With HSE06, we obtain for silver dicyanamide (Pnma) a calculated width of the largest electronic gap close to E$_{F}$ of 4.873 eV and a calculated HOMO-LUMO gap of 4.873 eV.